Calculated properties

* monoclinic Zn$_{3}$Se$_{2}$S(010) surface (Cc), top layer Zn$_{2}$SeS, then Zn$_{2}$Se$_{2}$: r²SCAN shift of the outer Se atoms toward the vacuum, relative to the slab midplane 0.18 Å, shift of the outer Zn atoms toward the vacuum, relative to the slab midplane -0.47 Å, shift of the outer S atoms toward the vacuum, relative to the slab midplane 0.08 Å
* orthorhombic Cd$_{4}$OS$_{3}$(010) surface (Pmn2$_{1}$), top layer Cd$_{2}$S$_{2}$, then CdO: r²SCAN shift of the outer Cd atoms toward the vacuum, relative to the slab midplane -0.49 Å, shift of the outer S atoms toward the vacuum, relative to the slab midplane 0.17 Å
* monoclinic MoSi$_{2}$O$_{6}$(110) surface (C2/c), top layer O, then MoO: r2SCAN+U shift of the outer O atoms toward the vacuum, relative to the slab midplane 0.07 Å
* hexagonal Ta$_{2}$V$_{3}$Si(11$\bar{2}$0) surface (P6$_{3}$/mmc), top layer half a layer of V, then Ta$_{2}$VSi: r²SCAN shift of the outer V atoms toward the vacuum, relative to the slab midplane -0.14 Å
* YGa6 (P4/nbm), (001) surface, ending in half a plane of Y over Ga: r²SCAN shift of the outer Y atoms toward the vacuum, relative to the slab midplane -0.24 Å
* BaFe4InO7 (P21), (001) surface, ending in O over Fe, O and Fe: r2SCAN+U shift of the outer O atoms toward the vacuum, relative to the slab midplane -0.48 Å
* Pb6CdTeO10 (C2221), (110) surface, ending in Pb over half a plane of Pb2O2 and O: r²SCAN shift of the outer Pb atoms toward the vacuum, relative to the slab midplane -0.27 Å
* tetragonal ScTa$_{4}$C$_{4}$(310) surface (I4/m), top layer Ta, then ScTa$_{2}$C$_{4}$: r²SCAN shift of the outer Ta atoms toward the vacuum, relative to the slab midplane -0.28 Å
* monoclinic Hf$_{3}$Zr$_{2}$Fe$_{2}$(100) surface (C2/m), top layer half a layer of Hf, then Hf and Zr: r²SCAN shift of the outer Hf atoms toward the vacuum, relative to the slab midplane -0.26 Å
* tetragonal RbCuO(101) surface (I4/mmm), top layer half a layer of Rb, then O: r²SCAN shift of the outer Rb atoms toward the vacuum, relative to the slab midplane -0.07 Å
* Ba2La2ZnW2O12 (R-3), (10-17) surface, ending in O over O, O and O: r²SCAN shift of the outer O atoms toward the vacuum, relative to the slab midplane 0.15 Å
* Sr3Nb2O8 (R-3m), (0001) surface, ending in Sr over 3 O: r²SCAN shift of the outer Sr atoms toward the vacuum, relative to the slab midplane -0.21 Å
* hexagonal NdAgPb(10$\bar{1}$0) surface (P6$_{3}$mc), top layer AgPb, then 2 Nd: r²SCAN shift of the outer Ag atoms toward the vacuum, relative to the slab midplane -0.04 Å, shift of the outer Pb atoms toward the vacuum, relative to the slab midplane 0.08 Å
* orthorhombic SrPdO$_{3}$(010) surface (C222$_{1}$), top layer half a layer of Sr$_{2}$O$_{2}$, then 2 O: r²SCAN shift of the outer Sr atoms toward the vacuum, relative to the slab midplane -0.36 Å, shift of the outer O atoms toward the vacuum, relative to the slab midplane -0.29 Å
* orthorhombic TaVO$_{5}$(101) surface (Pnma), top layer O, then 2 O and V: r²SCAN shift of the outer O atoms toward the vacuum, relative to the slab midplane 0.10 Å
* tetragonal Ta$_{5}$B$_{2}$P(001) surface (I4/mcm), top layer half a layer of P, then 2 Ta: r²SCAN shift of the outer P atoms toward the vacuum, relative to the slab midplane -0.20 Å
* tetragonal Ba$_{2}$AgAu$_{4}$Sb$_{3}$(001) surface (P$\bar{4}$m2), top layer half a layer of Au, then Sb: r2SCAN+rVV10 shift of the outer Au atoms toward the vacuum, relative to the slab midplane -0.82 Å
* Ba3P3N7 (P2/c), (100) surface, ending in half a plane of Ba over N: r²SCAN shift of the outer Ba atoms toward the vacuum, relative to the slab midplane -0.31 Å
* triclinic Cu$_{3}$Nb$_{2}$O$_{8}$(001) surface (P$\bar{1}$), top layer half a layer of Cu, then O: r²SCAN shift of the outer Cu atoms toward the vacuum, relative to the slab midplane -1.05 Å
* Gd(NO3)(OH)2 (P21), (100) surface, ending in 2 O over H: r2SCAN+rVV10 shift of the outer O atoms toward the vacuum, relative to the slab midplane 0.10 Å
* tetragonal ErCo2B2(101) slab (I4/mmm), terminated by half a plane of Er over Co: r²SCAN shift of the outer Er atoms toward the vacuum, relative to the slab midplane -0.17 Å
* monoclinic C$_{5}$H$_{10}$ErNO$_{8}$(001) surface (P2$_{1}$), top layer HO (out of CHO), then H, C (out of CHO) and H: r2SCAN+rVV10 shift of the outer O atoms toward the vacuum, relative to the slab midplane -0.41 Å, shift of the outer H atoms toward the vacuum, relative to the slab midplane 0.56 Å
* Mg2Ta2O7 (P-1), (001) surface, ending in O over O and Ta: r²SCAN shift of the outer O atoms toward the vacuum, relative to the slab midplane 0.04 Å
* rhombohedral BiSiTe$_{3}$(01$\bar{1}$5) surface (R$\bar{3}$), top layer Te, then Te, Bi, Si and Te: r2SCAN+rVV10 shift of the outer Te atoms toward the vacuum, relative to the slab midplane -0.05 Å